When UAc2NaS6 (R3, No. 146) is calculated with r²SCAN+rVV10, the mean electron mass is 13.00 electron masses.